Calculated properties

r2SCAN+rVV10 predicts that Mo3Se2S4 in P-6m2 has a volume of the conventional unit cell (Z = 1) of 175.2 Å³.

SCAN+rVV10 gives trigonal Ni<sub>6</sub>MnTiSc<sub>4</sub> in P-3m1, trigonal a unit cell volume (Z = 1) of 170.7 Å³ and a volume per atom of 14.22 Å³.

vdW-DF3-opt2 gives B2 MgAg in Pm-3m a unit cell volume (2 atoms) of 36.00 Å³.

Stillinger-Weber (force field) predicts that trigonal ordered Hg<sub>0.5</sub>Zn<sub>0.5</sub>Te in P3m1, trigonal has a cell volume V of 123.5 Å³ and a number of atoms in the cell of 4.

r²SCAN predicts that tetragonal Al<sub>2</sub>La in I4<sub>1</sub>/amd, tetragonal has a unit cell volume of 308.4 Å³ and a number of atoms in the cell of 12.

HSE gives orthorhombic Cu<sub>2</sub>CaSiS<sub>2</sub>Se<sub>2</sub> in Fmm2, orthorhombic a unit cell volume of 685.9 Å³, a number of atoms in the cell of 32 and a volume per atom of 21.43 Å³.

r²SCAN gives tetragonal Al<sub>2</sub>LiKSi<sub>2</sub> in P4/nmm, tetragonal a volume of the unit cell of 256.8 Å³, a number of atoms in the cell of 12 and a volume per atom of 21.40 Å³.

r2SCAN+SOC predicts that tetragonal SrBa<sub>3</sub> in I4/mmm, tetragonal has a unit cell volume of 516.4 Å³ and a number of formula units Z of 2.

r2SCAN+U gives NiAl2O5 in P-1 a unit cell volume (Z = 10) of 715.2 Å³.

BEEF-vdW predicts that CaAl2Si2O7(OH)2·H2O in Cmcm has a conventional cell volume (76 atoms) of 702.2 Å³ and a volume per atom of 9.240 Å³.

r²SCAN predicts that orthorhombic AlAgS<sub>2</sub> in Pna2<sub>1</sub>, orthorhombic has a unit cell volume (Z = 4) of 341.0 Å³.

GGA-PBEsol gives trigonal SiC in P-3m1, trigonal a cell volume V of 85.27 Å³ and a number of atoms in the cell of 8.

r2SCAN+U gives tetragonal ULaO<sub>2</sub>Cl<sub>2</sub> in P4mm, tetragonal a conventional cell volume (Z = 1) of 115.4 Å³.

HSE predicts that monoclinic Al<sub>2</sub>GaInO<sub>6</sub> in C2/c, monoclinic has a volume of the unit cell of 464.0 Å³ and a number of formula units Z of 4.

vdW-DF-C09 predicts that Ba4Se3Te in I4/mmm has a cell volume of 593.6 Å³ and a number of atoms in the cell of 16.

r²SCAN predicts that trigonal ZrCs<sub>2</sub>F<sub>6</sub> in P-3m1, trigonal has a unit cell volume (Z = 1) of 176.7 Å³.

r²SCAN predicts that orthorhombic Ti<sub>2</sub>B<sub>3</sub> in Cmcm, orthorhombic has a unit cell volume of 186.4 Å³ and a number of atoms in the cell of 20.

GGA-PBEsol predicts that orthorhombic TaBiSr<sub>2</sub>O<sub>6</sub> in Pmm2, orthorhombic has a volume of the conventional unit cell of 166.6 Å³ and a number of formula units Z of 1.

GGA-PBEsol gives tetragonal In<sub>2</sub>AsBi in P-4m2, tetragonal a unit cell volume of 102.9 Å³, a number of formula units Z of 1 and a volume per atom of 25.73 Å³.

GGA-PBEsol gives monoclinic InHgPS in Cm, monoclinic a volume of the conventional unit cell (Z = 2) of 203.2 Å³ and a volume per atom of 25.41 Å³.

r²SCAN predicts that WRh3 in I4/mmm has a unit cell volume (16 atoms) of 225.5 Å³.

rigid-ion Morse (force field) gives tetragonal MgO in P4<sub>2</sub>/mnm, tetragonal a volume of the conventional unit cell (8 atoms) of 100.9 Å³.

DFT-LDA gives tetragonal AuSr<sub>2</sub>O<sub>4</sub> in I4/mmm, tetragonal a cell volume V (Z = 2) of 200.0 Å³.

WC gives B2 SrSe a cell volume V (Z = 1) of 53.14 Å³.